| formula | space group | case | method | remark | lattice thermal conductivity within one 100 nm grain (a) [W/(m K)] | lattice thermal conductivity within one 100 nm grain (b) [W/(m K)] | lattice thermal conductivity within one 100 nm grain (c) [W/(m K)] |
|---|---|---|---|---|---|---|---|
| Ba2SrSc2O6 | I4/mmm | at a temperature of 300 K | r2SCAN | - | 3.9 | 3.9 | 1.7 |
| MgNiP2O7 | P-1 | at a temperature of 300 K | r2SCAN+U | - | 3.6 | 4.4 | 4.3 |
| SmZrF7 | P21/c | at 300 K | r2SCAN | - | 1.4 | 1.5 | 1.5 |
| Zr2MoO6 | P-1 | at a temperature of 300 K | r2SCAN+U | - | 14 | 8.0 | 9.9 |
| CoWO3F2 | Cmcm | at a temperature of 300 K | r2SCAN+U | - | 2.7 | 1.9 | 1.7 |
| Mg3MnN4 | Pmn2_1 | at a temperature of 300 K | r2SCAN | - | 14 | 10 | 15 |
| PtSe2F | P-1 | at a temperature of 300 K | r2SCAN+rVV10 | - | 3.5 | 4.3 | 0.79 |
| RuIrF6 | R-3 | at 300 K | r2SCAN | - | 10 | 10 | 14 |
| CrW2Te2Se4 | Pc | at 300 K | r2SCAN+rVV10 | metallic, and in good metals electrons carry most of the heat; the lattice part leaves out scattering by electrons, so may be too high | 0.49 | 15 | 15 |
| Ca3Cr3N5 | P-1 | at a temperature of 300 K | r2SCAN | - | 2.5 | 2.2 | 2.5 |
| Ba5In4Te4S7 | Imm2 | at a temperature of 600 K | r2SCAN+rVV10 | - | 0.99 | 0.41 | 0.48 |
| TiPN3 | Amm2 | at a temperature of 300 K | r2SCAN | - | 23 | 15 | 7.0 |